Simulation summary

[r2SCAN] Ag6Au7 (R-3m), (01-18) face: WF = 4.60 eV
[r2SCAN] CaLuMn4Si4 (P4/mmm), (001) face: WF = 2.60 eV
[HSE06] ZrTi4Co (P4/mmm), (110) face, 6.3 Å thick film (remark: doubtful): WF = 3.79 eV
[r2SCAN] Sc6Sn2O (Fm-3m), (100) face, Sc4O termination above Sc2Sn2: WF = 3.67 eV
[PBEsol] BiPd2RhTe2 (Pnma), (001) face: WF = 4.55 eV
[r2SCAN] CaRhSb2 (P4/nmm), (101) face, 7.9 Å thick film: WF = 4.31 eV
[r2SCAN] Sc4TeS2 (R-3m), (10-17) surface: WF = 3.13 eV
[r2SCAN] BaPdSn3 (I4mm), (001) face, Ba termination above Sn: WF = 2.09 eV